First-principles data

Task: estimate the r2SCAN result for TbCoSn in Pnma, no. 62.
Answer: bulk modulus 77 GPa